DFT results

formula, symmetry, method, volume at 300 K with vibrations by r2SCAN [Å³ per atom]
PaFeAl2, #63, "r2SCAN, at 300 K with vibrations", 17.34
Ca2Fe2N3, C2/m, "r2SCAN, at 300 K with vibrations", 13.40